{"compound": "BBaLiO3", "space_group": "P21/c", "method": "r2SCAN meta-GGA", "magnetic moment per formula unit [μB]": 0.00}